{"compound": "TlLaSe2", "space_group": "R-3m", "method": "r2SCAN+rVV10", "volume of the conventional unit cell (hexagonal axes, Z = 3) [Å³]": 380.3, "volume per atom [Å³]": 31.69}
{"compound": "Mg2Sc3Zr", "space_group": "#123", "method": "PBEsol", "volume of the conventional unit cell [Å³]": 137.2, "number of formula units Z": 1}
{"compound": "rock-salt GaN", "method": "PBEsol", "volume of the conventional unit cell [Å³]": 75.26, "number of formula units Z": 4, "volume per atom [Å³]": 9.408}
{"compound": "Mg2HfZr3N6", "space_group": "#12", "method": "r2SCAN", "volume of the conventional unit cell [Å³]": 275.4, "number of formula units Z": 2}